DFT results

compound  symmetry  functional  remark  result
CrNiRh4Ga2  P4/mmm  r2SCAN meta-GGA  -  magnetic moment 4.71 μB/formula unit
MnCo3Ga2  P-3m1  OFR2  other calculations of this phase find no net moment  net magnetic moment 4.72 μB/formula unit